First-principles data

| crystal | symmetry | method | result |
|---|---|---|---|
| KLi₂BN₂ | I4/mmm | PET-MAD-S 1.6 (machine-learned potential) | unit cell volume (Z = 2) 139.7 Å³ |
| TiMoInC | P6₃mc | HSE03 | unit cell volume (Z = 2) 116.1 Å³; volume per atom 14.52 Å³ |
| LiB | P6/mmm | r²SCAN | unit cell volume (Z = 2) 49.92 Å³ |
| LaGaN₂ | P4/nmm | r²SCAN | unit cell volume (8 atoms) 110.8 Å³ |